Calculated properties

[HSE06] K2Li4Lu4O9 (C2/m): magnetic moment = 0.00 μB per formula unit
[r²SCAN+rVV10] NaCa2N (P-3m1): magnetic moment = 0.00 μB per formula unit